| compound | space group | system | theory | remark | result |
|---|---|---|---|---|---|
| ScNiIn5 | P4/mmm, no. 123 | - | r2SCAN | - | wavelength of the dip in reflectivity 430 nm; dip reflectance 59 % |
| YCu3Ga2 | Cmmm, no. 65 | - | r2SCAN | - | ħω_p 5.78 eV; vF,rms 7.69 ×10⁵ m/s; resistivity–mean free path product (ρλ) 11.8 ×10⁻¹⁶ Ω m²; plasma frequency along the direction where it is lowest 5.58 eV; ωp,max 5.97 eV; ρ0λ along the best axis 11.5 ×10⁻¹⁶ Ω m² |
| Ba2Zn4AlSi3 | P-4m2 | - | r2SCAN | - | C11 108 GPa; C12 37.3 GPa; C13 44.0 GPa; C33 107 GPa; C44 42.3 GPa; C66 46.6 GPa |
| Ba2CuWO6 | C2/m | - | r2SCAN | - | energy above hull (E_hull) 37 meV/atom; cohesive energy 5.78 eV per atom; density ρ 7.38 g/cm³; energy of formation including the spin-orbit interaction -2.472 eV per atom |
| amorphous Si80B20 oxynitride with 72% N | - | - | r²SCAN with HSE06's shift | a learned potential made the glass | theoretical E_Tauc 4.487 eV; refractive index (633 nm) 1.883 |
| tetragonal Ni12P5 | - | - | r2SCAN | - | net spin moment 0.00 μB per atom |
| NpCo2Ge2 | I4/mmm, no. 139 | - | r2SCAN | - | ⟨V_Bader⟩(Np) 20.5 Å^3; ⟨V_Bader⟩(Co) 13.3 Å^3; ⟨V_Bader⟩(Ge) 17.1 Å^3 |
| beta-stannous sulfide | - | electron transport | HSE06+SOC | - | peak thermoelectric power factor per relaxation time at 300 K for a thermopower magnitude of 100 μV/K or more 4.1 ×10¹⁰ W/(m K² s); peak thermoelectric power factor per relaxation time at 600 K for a thermopower magnitude of 100 μV/K or more 12 ×10¹⁰ W/(m K² s) |
| BaLa2TeO7 | P21/c | - | r2SCAN | - | theoretical lowest direct bandgap including spin-orbit interaction 4.02 eV |
| BaPdIn4 | Cmcm | - | r2SCAN | - | ħω_p 4.54 eV; vF,rms 7.31 ×10⁵ m/s; resistivity–mean free path product (ρλ) 18.6 ×10⁻¹⁶ Ω m²; plasma frequency along the direction where it is lowest 3.57 eV; ωp,max 5.63 eV; ρ0λ along the best axis 12.3 ×10⁻¹⁶ Ω m² |
| KTbP4O12 | P21, no. 4 | - | r2SCAN | - | largest linear electro-optic coefficient 0.89 pm/V; maximum electro-optic figure of merit n³r 3.71 pm/V; largest electro-optic n³r normalised to the permittivity along the field 0.57 pm/V |
| In2Ge2O7(010) with an In(110) overlayer | - | - | r²SCAN+rVV10 | this method failed a lab check: work of separation | work of separation W_sep 1.33 J m-2 |
| BiSe2 | C2/m | electrons | HSE06+SOC | - | peak τ-scaled power factor σS²/τ at 300 K 4.9 ×10¹⁰ W/(m K² s); peak τ-scaled power factor σS²/τ at 600 K 14 ×10¹⁰ W/(m K² s); peak τ-scaled power factor σS²/τ at 900 K 24 ×10¹⁰ W/(m K² s) |
| Cu2ZnAl | Pmm2 | - | r2SCAN | - | ε2^inter(3 eV) 19; ε2^inter(5 eV) 5.5 |
| ordered Na0.5Li0.5RuO3 | C2, no. 5 | - | PBEsol | - | formation energy per atom -1.29 eV per atom |
| pyrochlore calcium pyroantimonate | - | electron transport | r²SCAN+SOC | The undoped crystal's own electrons and holes change the coefficient by 10 μV/K or more up to 10¹⁸ per cm³ at 600 K and up to 10¹⁹ at 900 K, and the second set's often at heavier doping and lower temperature too. Those values hang on the gap, and on giving electrons and holes the same relaxation time. r2SCAN usually makes a gap too narrow. HSE06 gives these bands a gap of 1.44 eV | peak τ-scaled power factor σS²/τ at 300 K 2.2 ×10¹⁰ W/(m K² s); peak τ-scaled power factor σS²/τ at 600 K 6.1 ×10¹⁰ W/(m K² s); peak τ-scaled power factor σS²/τ at 900 K 11 ×10¹⁰ W/(m K² s) |
| LaHBr2 | P63/mmc | holes | r²SCAN+SOC | - | peak τ-scaled power factor σS²/τ at 600 K 23 ×10¹⁰ W/(m K² s); peak τ-scaled power factor σS²/τ at 900 K 25 ×10¹⁰ W/(m K² s) |
| CaCoF5 | C2/c, no. 15 | - | r²SCAN+U | - | Pugh ratio (K/G) 2.49; compressional wave velocity 6.11 km/s; transverse acoustic velocity 3.13 km/s; average speed of sound 3.50 km/s; TD 430 K; amorphous limit of the lattice thermal conductivity 1.2 W/m-K |
| MgAl2GeO6 | C2/c, no. 15 | - | r2SCAN | - | energy above hull (E_hull) 116 meV/atom; cohesive energy 5.70 eV per atom; density ρ 3.67 g/cm³ |
| Sr2Sc2(B2O5)(BO3)2 | P-1, no. 2 | - | r2SCAN | - | percentage change in lattice constant a for a volume change of 1% 0.19; per cent change in b-axis length for a unit-cell volume change of 1 per cent 0.24; percent c-axis strain at 1% volumetric strain 0.38 |
| Ag2CdGeTeSe3 | Cm, no. 8 | - | r²SCAN+SOC | The undoped crystal's own electrons and holes change the coefficient by 10 μV/K or more up to 10¹⁸ per cm³ at 300 K, up to 10¹⁹ at 600 K and up to 10²⁰ at 900 K, and the second set's often at heavier doping and lower temperature too. Those values, of which some even have their sign reversed, hang on the gap, and on giving electrons and holes the same relaxation time. r2SCAN usually makes a gap too narrow. HSE06 gives these bands a gap of 0.65 eV | ni(300 K) 9.7e+16 per cm³; ni(600 K) 1.8e+18 per cm³; ni(900 K) 7.3e+18 per cm³ |
| Ni2Pd2Sn3 | Amm2, no. 38 | - | LDA | - | mean atomic volume 17.0 Å³/atom |
| ordered In0.875Al0.125P | F-43m, no. 216 | V_In center, 4a site, fractional coordinates 0, 0, 0, growth limit where the defect forms most readily | r²SCAN+rVV10 with HSE06 band edges | further charges may be stable | ΔHf (EF = E_VBM + Eg/2) 2.21 eV |
| LiAsCO | Cmcm, no. 63 | - | HSE06+D3(BJ) | - | lowest zone-center optical phonon frequency (negative if imaginary) 76.79 1/cm |
| LaO2 | Cmcm, no. 63 | - | r2SCAN | - | density ρ 6.71 g/cm³; signed distance to the hull of all other phases (positive above) 324 meV/atom; cohesive energy 6.02 eV per atom |
| La2Pt2Ag3 | C2/m, no. 12 | - | r2SCAN | - | per-atom electron population of the occupied Ag(4d) states 9.8; normalized first moment of the occupied Ag 4d projected density of states about EF -5.00 eV |
| Mn2Au3 | I4/mmm | - | r2SCAN | - | absolute local spin moment on Mn including SOC 4.19 μ_B |
| Rb3BiF7 | Cm | - | r2SCAN | - | mean Bader effective charge QB of Rb 0.92 e; mean Bader effective charge QB of Bi 2.53 e; mean Bader effective charge QB of F -0.75 e |
| BaAlSb2O8 | P-3m1 | - | SCAN+rVV10 | - | formation energy per atom -1.89 eV per atom |
| CsErMnBr6 | P312, no. 149 | - | r²SCAN+U+rVV10 | 4f levels left out | energy above hull (E_hull) 39 meV/atom; density ρ 4.03 g/cm³; total magnetization excluding 4f moments 5 μB per formula unit |
| MgCdZn3Se5 | R3m | - | PBEsol | doubtful | ε∞ (isotropic average) 6.924; lattice thermal conductivity (κxx + κyy + κzz)/3 at 300 K 5.503 W/m-K; 300 K lattice thermal conductivity (LTC) transverse to the c axis 6.678 W/m-K; c-axis phonon thermal conductivity κph at T = 300 K 3.154 W/m-K; average lattice thermal conductivity of the isotopically pure crystal at 300 K 5.695 W/m-K; orientationally averaged refractive index in the long-wavelength limit 2.631 |
| Sr3Ga2P4 | C2/c, no. 15 | V_P center, 8f site at (0.16, 0.08, 0.58) | r²SCAN with HSE06 band edges | further charges may be stable | (0/−) defect level above the top of the valence band 1.03 eV; (0/−) defect level below the bottom of the conduction band 0.75 eV |